First-principles data

Cs3Tl2NpBr9 in P-3m1 by r2SCAN+rVV10 => energy above hull 87 meV/atom, cohesive energy 3.29 eV/atom, density 4.54 g/cm³, formation energy with spin-orbit coupling -1.583 eV/atom
RbP15 in P-1 by r2SCAN+rVV10 => energy above hull 0.0 meV/atom, cohesive energy 3.50 eV/atom, density 2.41 g/cm³
CsVO5P in P212121, #19 by r2SCAN+U => energy above hull 0.0 meV/atom, density 3.53 g/cm³
C10H18I2O4Sn in C2/c, #15 by r2SCAN+rVV10 => energy above hull 130 meV/atom, cohesive energy 4.28 eV/atom, density 2.37 g/cm³, formation energy with spin-orbit coupling -0.371 eV/atom